- C8H9NO2S in P-1: r2SCAN+rVV10 shifted to the HSE06 gap onset of direct absorption at 1 per μm 4.30 eV, calculated onset above band gap 0.11 eV, onset of direct absorption at 10 per μm 4.55 eV, direct absorption at 589 nm 0.00 per μm, efficiency of an ideal solar cell 0.5 μm thick by direct absorption 0.0 %
- ZnFe2(SO4)4·14H2O in P-1: r2SCAN+U+rVV10 shifted to the HSE06 gap onset of direct absorption at 1 per μm 3.83 eV, calculated onset above band gap 0.07 eV, onset of direct absorption at 10 per μm 4.14 eV, direct absorption at 589 nm 0.00 per μm, efficiency of an ideal solar cell 0.5 μm thick by direct absorption 0.2 %
- Na5IO4Cl2 in Amm2: r2SCAN shifted to the HSE06 gap onset of direct absorption at 1 per μm 4.67 eV, calculated onset above band gap 0.01 eV, onset of direct absorption at 10 per μm 5.05 eV, direct absorption at 589 nm 0.00 per μm, efficiency of an ideal solar cell 0.5 μm thick by direct absorption 0.0 %
- aluminum phosphate in P63mc: r2SCAN shifted to the HSE06 gap onset of direct absorption at 1 per μm 8.98 eV, calculated onset above band gap 1.86 eV, onset of direct absorption at 10 per μm 9.56 eV, direct absorption at 589 nm 0.00 per μm, efficiency of an ideal solar cell 0.5 μm thick by direct absorption 0.0 %
- KAsBrF3 in P-1: r2SCAN shifted to the HSE06 gap onset of direct absorption at 1 per μm 5.21 eV, calculated onset above band gap 0.10 eV, onset of direct absorption at 10 per μm 5.30 eV, direct absorption at 589 nm 0.00 per μm, efficiency of an ideal solar cell 0.5 μm thick by direct absorption 0.0 %
- aluminum selenate in R-3: r2SCAN shifted to the HSE06 gap onset of direct absorption at 1 per μm 6.33 eV, calculated onset above band gap 0.64 eV, onset of direct absorption at 10 per μm 6.73 eV, direct absorption at 589 nm 0.00 per μm, efficiency of an ideal solar cell 0.5 μm thick by direct absorption 0.0 %
- KB4O6F in Cc: r2SCAN shifted to the HSE06 gap onset of direct absorption at 1 per μm 8.60 eV, calculated onset above band gap 0.63 eV, onset of direct absorption at 10 per μm 8.67 eV, direct absorption at 589 nm 0.00 per μm, efficiency of an ideal solar cell 0.5 μm thick by direct absorption 0.0 %
- Ag2ZrTeO6 in R-3: r2SCAN shifted to the HSE06 gap onset of direct absorption at 1 per μm 3.91 eV, calculated onset above band gap 0.46 eV, onset of direct absorption at 10 per μm 4.92 eV, direct absorption at 589 nm 0.00 per μm, efficiency of an ideal solar cell 0.5 μm thick by direct absorption 0.2 %